Q: What does r2SCAN with hybrid band edges give for amorphous Hf0.7Sn0.3O1.71N0.19 in contact with 4H-SiC (remark: a learned potential made the glass)?
A: The valence-band offset ΔEv (barrier for holes) is 1.653 eV.